rock-salt PbSe was studied in LAK, where its conventional cell volume (8 atoms) equals 253.2 Å³.
Within r2SCAN meta-GGA, cubic La3GeN (Pm-3m, #221) is found to have a conventional cell volume of 126.9 Å³, a number of formula units Z of 1 and a volume per atom of 25.37 Å³.
Fe2NiSi (Imm2) was studied in PET-OMat-S (machine-learned potential), where its conventional cell volume (8 atoms) equals 89.49 Å³.
Within r²SCAN+rVV10, hexagonal BaAl2O4 (P6_322, #182) is found to have a conventional cell volume (Z = 2) of 206.4 Å³.
FeCo2Ga (Fm-3m) was studied in r2SCAN meta-GGA, where its conventional cell volume (Z = 4) equals 182.1 Å³.
cubic perovskite NdAlO3 (Pm-3m, #221) was studied in r2SCAN meta-GGA, where its conventional cell volume equals 52.45 Å³, its number of atoms in the cell equals 5 and its volume per atom equals 10.49 Å³.
Within GGA-PBEsol, monoclinic BaCaCu4O6 (P2_1/m, #11) is found to have a conventional cell volume of 332.2 Å³, a number of formula units Z of 2 and a volume per atom of 13.84 Å³.
trigonal Sn2ZnO3 (P-3m1, #164) was studied in GGA-PBEsol, where its conventional cell volume equals 81.40 Å³ and its number of atoms in the cell equals 6.
trigonal Mn2Ni3Zn (P-3m1, #164) was studied in BEEF-vdW, where its conventional cell volume equals 149.5 Å³, its number of atoms in the cell equals 12 and its volume per atom equals 12.46 Å³.
Within PET-OMat-S (machine-learned potential), triclinic FePdSe4 (P-1, #2) is found to have a conventional cell volume (24 atoms) of 437.5 Å³.
Within r2SCAN meta-GGA, tetragonal Ti4MoRuB4 (P4/m, #83) is found to have a conventional cell volume (10 atoms) of 111.7 Å³.
GdAu2 (P6/mmm) was studied in r2SCAN meta-GGA, where its conventional cell volume equals 66.03 Å³ and its number of atoms in the cell equals 3.
monoclinic MnCuSi (Cm, #8) was studied in SevenNet-l3i5 (machine-learned potential), where its conventional cell volume equals 141.0 Å³, its number of atoms in the cell equals 12 and its volume per atom equals 11.75 Å³.
Within MACE-MPA-0 (machine-learned potential), tetragonal La2YAlO6 (P4/mmm, #123) is found to have a conventional cell volume of 136.5 Å³ and a number of atoms in the cell of 10.
Ti6RuTe2 (P-62m) was studied in GGA-PBEsol, where its conventional cell volume equals 155.9 Å³, its number of formula units Z equals 1 and its volume per atom equals 17.32 Å³.
Ca2Co2In (C2) was studied in GGA-PBE, where its conventional cell volume (20 atoms) equals 426.8 Å³ and its volume per atom equals 21.34 Å³.
arsenopyrite (FeAsS) was studied in GGA-PBEsol, where its conventional cell volume equals 166.6 Å³ and its number of atoms in the cell equals 12.
Within PBE+D3(BJ), rhombohedral Bi2O2S (R-3m, #166) is found to have a conventional cell volume (hexagonal axes, Z = 3) of 290.8 Å³ and a volume per atom of 19.39 Å³.
tetragonal Sr3HfTi2O9 (P4/mmm, #123) was studied in SevenNet-l3i5 (machine-learned potential), where its conventional cell volume equals 194.6 Å³ and its number of formula units Z equals 1.
rhombohedral Cu3Au3Ta2Se8 (R3m, #160) was studied in HSE06 hybrid DFT, where its conventional cell volume (hexagonal axes, 48 atoms) equals 1257 Å³ and its volume per atom equals 26.18 Å³.
Within r2SCAN meta-GGA, cubic Ni2PtSn (Fm-3m, #225) is found to have a conventional cell volume of 221.6 Å³ and a number of formula units Z of 4.
Within revTPSS, BaPd2Sb (R-3m) is found to have a conventional cell volume (hexagonal axes, 12 atoms) of 301.6 Å³.
rhombohedral Cu2YBiO6 (R3, #146) was studied in r²SCAN+rVV10 (remark: doubtful), where its conventional cell volume (hexagonal axes) equals 331.2 Å³ and its number of atoms in the cell equals 30.
tetragonal HgZn4STe4 (I-4, #82) was studied in Stillinger-Weber (force field), where its conventional cell volume equals 549.2 Å³ and its number of formula units Z equals 2.
Within PET-MAD-S 1.6 (machine-learned potential), tetragonal Mg4SSe2Te (I-42m, #121) is found to have a conventional cell volume of 432.5 Å³ and a number of formula units Z of 2.
Within GGA-PBEsol, AgAl3 (I4/mmm) is found to have a conventional cell volume of 131.5 Å³, a number of atoms in the cell of 8 and a volume per atom of 16.44 Å³.
Within GGA-PBEsol, orthorhombic MgCdZn2Ge2O8 (Imm2, #44) is found to have a conventional cell volume of 311.0 Å³ and a number of formula units Z of 2.
trigonal LaHfNbO6 (P312, #149) was studied in HSE06 hybrid DFT, where its conventional cell volume (9 atoms) equals 127.6 Å³.
triclinic GdZnI5 (P-1, #2) was studied in r²SCAN+rVV10, where its conventional cell volume equals 564.8 Å³ and its number of formula units Z equals 2.
WCo2Ni2Si7 (R3m) was studied in r²SCAN+rVV10, where its conventional cell volume (hexagonal axes) equals 469.1 Å³ and its number of formula units Z equals 3.
hexagonal YPd3Bi3 (P6_3/mmc, #194) was studied in r²SCAN+rVV10, where its conventional cell volume (14 atoms) equals 315.6 Å³.
Within revPBE, rhombohedral LiBiO3 (R-3c, #167) is found to have a conventional cell volume (hexagonal axes, Z = 6) of 398.8 Å³.